DFT results

r²SCAN run on BaPt3Si (space group P4mm) finished: unit cell volume (Z = 1) = 98.65 Å³, volume per atom = 19.73 Å³
LDA run on orthorhombic Pb2Sn2GeSTe4 (space group No. 44) finished: unit cell volume = 583.3 Å³, number of atoms in the cell = 20